Calculated properties

Calculations on Sc$_{3}$RuC$_{4}$ in contact with ZnSe(110) with r2SCAN with HSE06 band edges (remark: this method failed its lab check) yield an electron barrier of 0.11 eV and a hole barrier of 2.18 eV.
With r²SCAN, we obtain for TiRh3Ge2 (P63/mmc) a unscreened plasma energy of free electrons of 3.31 eV, a least unscreened plasma energy over polarisations of 1.92 eV, a lowest plasmon of 21.19 eV, a sunlight absorbed by an opaque piece of 45 %, a daylight through a 10 nm film of 14 % and a width of hyperbolic range of 0.07 eV.
With r²SCAN, we obtain for MgLa2TiO6 (C2/m) (-1.2% uniaxial strain along [001]) an energy relative to the unstrained cell of 1.507 meV/atom and a uniaxial stress, positive in tension of -3.295 GPa.
With r2SCAN shifted to the HSE06 gap, we obtain for Mo$_{2}$O$_{4}$(P$_{2}$O$_{7}$) (No. 62) a refractive index at 589 nm (along a) of 1.88, a refractive index at 589 nm (along b) of 1.85 and a refractive index at 589 nm (along c) of 2.01.
Calculations on MoInO$_{4}$ (No. 109) with PET-OMat-S (machine-learned potential) yield an elastic constant C44 of 73.31 GPa, a highest zone-centre vibration of the computed cell of 760.2 cm⁻¹, a Poisson's ratio (Hill average) of 0.327, a longitudinal speed of sound in a polycrystal of 6.601 km/s, a transverse speed of sound in a polycrystal of 3.344 km/s and an elastic Debye temperature of 481.3 K.
Calculations on MnCr$_{2}$O$_{4}$ (No. 62) with r2SCAN+U yield an energy above hull of 75 meV/atom and a density of 5.43 g/cm³. In experiments on MnCr2O4 (spinel, Fd-3m), the density is 4.9 g/cm³ (X-ray density).
Calculations on Tl$_{2}$Ba$_{2}$PbCu$_{2}$O$_{8}$ (No. 139) with r²SCAN yield a sizes of spin moments (with spin-orbit coupling, Cu) of 0.48 μB.
Calculations on F on O's site in CaZn(CO3)2 (R-3) with r2SCAN with HSE06 band edges yield a unpaired electrons (charge +1) of 0.00, a unpaired electrons (charge 0) of 1 and a unpaired electrons (charge -1) of 0.00.